Calculated properties

* CuSbSe (#62): HSE06 hybrid DFT calculated bandgap energy 0.35 eV
* As2PSc4Se (#10): r2SCAN meta-GGA elastic stiffness constant C46 16.9 GPa
* Ba4OP2 (#64), -0.5% biaxial strain in the (001) plane: DFT (PBEsol) (remark: without LO-TO splitting) highest optical phonon frequency at Γ 386 cm^-1
* CuLiO (#139), C_O: r²SCAN with HSE06 band edges ZPL for capture of a valence-band hole (initial charge state -1) 1.28 eV, lattice reorganization energy λ (h⁺ capture, initial q = -1) 0.21 eV, average phonon energy ⟨ħω⟩ for hole trapping at a defect of charge -1 44 meV, lower bound to the Huang-Rhys S factor for hole capture at a centre in charge state -1 4.8, classical barrier height Eb for nonradiative h⁺ capture at q = -1 1.37 eV, emission peak energy for radiative hole capture in charge state -1 1.07 eV